Simulation summary

Calculations on TiSnTe₂Se₂ in C2 with PBEsol yield a unit-cell volume of 373.7 Å³ and a number of formula units Z of 2.

Calculations on Pd₃SbP in P2₁/c with r2SCAN yield a cell volume V of 344.0 Å³, a number of atoms in the cell of 20 and a volume per atom of 17.20 Å³.

Calculations on Sr2H3I in P-3m1 with PBE yield a cell volume of 120.6 Å³, a number of atoms in the cell of 6 and a volume per atom of 20.10 Å³.

Calculations on SrZnOTe in P6₃mc with PBEsol yield a unit cell volume of 183.4 Å³, a number of formula units Z of 2 and a volume per atom of 22.93 Å³.